DFT results

Within SevenNet-l3i5 (machine-learned potential), SnC2O6 in C2 is found to have a cell volume V (Z = 2) of 186.4 Å³.

Within PBEsol, scandium mononitride (ScN) in P42/mnm is found to have a cell volume V of 116.2 Å³ and a number of formula units Z of 4.

BaPbH6 in R-3m was studied in MACE-MPA-0 (machine-learned potential), where its cell volume V (hexagonal axes, Z = 3) equals 337.3 Å³.

Within PBEsol, Ti3Rh4In in C2/m is found to have a cell volume V of 241.6 Å³, a number of formula units Z of 2 and a volume per atom of 15.10 Å³.

Within PET-MAD-S 1.6+D3(BJ) (machine-learned potential), Ag2TeI6 in R-3 is found to have a cell volume V (hexagonal axes) of 951.9 Å³ and a number of formula units Z of 3.

Co2OBr2 in Fddd was studied in r²SCAN+rVV10, where its cell volume V equals 692.0 Å³, its number of formula units Z equals 8 and its volume per atom equals 17.30 Å³.

K2Li2HfSe4 in C2/m was studied in r2SCAN, where its cell volume V (18 atoms) equals 436.0 Å³.

Within PET-OMAD-S (machine-learned potential), LiMgRhSn in F-43m is found to have a cell volume V (16 atoms) of 254.7 Å³ and a volume per atom of 15.92 Å³.

Within r²SCAN+rVV10, AlC in P42/mnm is found to have a cell volume V of 91.68 Å³ and a number of atoms in the cell of 8.

Within PET-OMat-S (machine-learned potential), Cu2CoAuP2 in Pmn21 is found to have a cell volume V (Z = 2) of 171.9 Å³.

Within SevenNet-0 (machine-learned potential), Li3AgAl4O8 in R-3m is found to have a cell volume V (hexagonal axes) of 498.5 Å³ and a number of formula units Z of 3.

Y3HgTe2 in Immm was studied in r²SCAN+rVV10, where its cell volume V equals 344.8 Å³, its number of atoms in the cell equals 12 and its volume per atom equals 28.73 Å³.

Within r2SCAN, YIn2N3 in P-3m1 is found to have a cell volume V of 79.64 Å³ and a number of atoms in the cell of 6.

Within PBEsol, TaAgCu2 in Fm-3m is found to have a cell volume V of 224.4 Å³ and a number of formula units Z of 4.

Within LDA, Bi2Te2Se in R-3m is found to have a cell volume V (hexagonal axes, Z = 3) of 461.4 Å³.

Within rev-vdW-DF2, MoTeSe in C2/m is found to have a cell volume V of 282.6 Å³ and a number of atoms in the cell of 12.